Compound  Symmetry  Case  Theory  Remark  Result
C18H10Cl2O2S2  P-1, no. 2  pressure: 4 GPa  rVV10  doubtful: the cell isn't fully relaxed  mean electron effective mass 4.25 electron masses
SrMgO2  Pnma, no. 62  -  r2SCAN  -  rms displacement along one axis at 0 K (Sr) 0.039 Å; rms displacement along one axis at 0 K (Mg) 0.049 Å; rms displacement along one axis at 0 K (O) 0.058 Å
Cu2Ge  Fm-3m, no. 225  -  HSE06  -  volume 15.3 Å³ per atom
FrPaCl6  R-3m, no. 166  -  r2SCAN+rVV10  -  field gradient Vzz (Fr) 7.94 ×10²¹ V/m²; field gradient's asymmetry (Fr) 0.00; field gradient Vzz (Pa) -4.59 ×10²¹ V/m²; field gradient's asymmetry (Pa) 0.00; field gradient Vzz (Cl) 3.16 ×10²¹ V/m²; field gradient's asymmetry (Cl) 0.52